First-principles data

Calculations on Ba2In5P5 in Pnma with r²SCAN+rVV10 yield a magnetic moment of 0.00 μB per formula unit.

Calculations on Al2Mn5Si3 in P4/m with DFT (r2SCAN) yield a total magnetic moment per formula unit of 0.00 Bohr magnetons.

Calculations on CuSc3 in Pnma with DFT (r2SCAN) yield a net magnetic moment of 0.00 μB/formula unit.

Calculations on O4SnW in I4_1/amd with DFT (r2SCAN) yield a total spin moment of 0.00 μB/formula unit.

With DFT (r2SCAN), we obtain for Nb3P in I-4 a magnetic moment per formula unit of 0.00 μB.

With DFT (r2SCAN), we obtain for BaGdO in P21/m (remark: the magnetic order is undecided) a total magnetic moment per formula unit of 0.00 μB.

With optB88-vdW, we obtain for C4V3Zr3 in P3m1 (remark: another spin order may be lower) a net moment per formula unit of 1.87 μB.

Calculations on AuCsGa2S4 in P2/m with r²SCAN+rVV10 yield a magnetic moment of 0.00 μB/formula unit.

Calculations on SmRu2SiP in I4mm with DFT (PBE) (remark: 4f moments left out) yield a magnetic moment per formula unit of 0.00 μB.

Calculations on Br4F2PuRb2 in P-1 with r²SCAN+U yield a total magnetic moment of 4.00 μB/formula unit.

Calculations on Sn12Ta5Se22 in P1 with r²SCAN+rVV10 (remark: the magnetic order is undecided) yield a total magnetic moment per formula unit of 0.00 Bohr magnetons.

With hybrid DFT (HSE06), we obtain for AlO6TaTi in P4_2nm a total magnetization of 0.00 μB per formula unit.

With DFT (r2SCAN), we obtain for PtSi39 in I-4 a magnetic moment per formula unit of 0.00 μB.

Calculations on Ti3Mo3Si2 in R32 with DFT (r2SCAN) (remark: the magnetic order is undecided) yield a net magnetic moment of 0.99 μB/formula unit.

Calculations on UO3 in P2/m with r²SCAN+rVV10 yield a total magnetic moment per formula unit of 0.00 μB.

Calculations on FePdPt2 in R3m with DFT (r2SCAN) yield a total spin moment of 4.18 μB per formula unit.

With optB88-vdW, we obtain for S3Th2 in Pnma a magnetic moment of 0.00 μB/formula unit.

With r²SCAN+U, we obtain for NbVO4 in C2/m a net moment per formula unit of 0.00 μB.

Calculations on AgAlMg in Imma with DFT (r2SCAN) yield a total magnetic moment of 0.00 μB/formula unit.

Calculations on Bi3FeO7 in C2221 with r²SCAN+rVV10 yield a magnetic moment per formula unit of 0.00 μB.

Calculations on La2O15Si6 in R-3c with DFT (r2SCAN) yield a total magnetization of 0.00 μB per formula unit.

With DFT (r2SCAN), we obtain for MoO8V2 in Cm a total magnetic moment per formula unit of 0.00 Bohr magnetons.

Calculations on Ca3FeNiO6 in R-3c with PBE+U (remark: another spin order may be lower) yield a magnetic moment per formula unit of 4.00 μB.

With r²SCANh, we obtain for Cu2Al2TeSe3 in C2 a net moment of 0.00 μB/formula unit.

With AM05, we obtain for CdI2-type CoI2 (remark: it relaxed far from the starting structure) a magnetic moment per formula unit of 1.00 μB.

Calculations on Co2Ni5Pt2 in C2/m with hybrid DFT (HSE06) (remark: doubtful: it relaxed to a cell whose proportions differ from the given one's by over 8%) yield a net magnetic moment of 9.79 μB per formula unit.

Calculations on Ca3N3Ti in Cmcm with DFT (r2SCAN) yield a magnetic moment per formula unit of 0.00 μB.

With DFT (r2SCAN), we obtain for NbSTi in P4/nmm a total spin moment per formula unit of 0.00 μB.

With DFT (r2SCAN), we obtain for Te4Zr in P4/mcc a total magnetic moment of 0.00 μB per formula unit.

With DFT (r2SCAN), we obtain for InNSc in P-3m1 a magnetic moment per formula unit of 0.00 μB.

Calculations on AlH3O3 in R3c with DFT (r2SCAN) yield a magnetic moment per formula unit of 0.00 μB.

With hybrid DFT (HSE06), we obtain for BBe2CuS4 in I-4 a net moment per formula unit of 0.00 μB.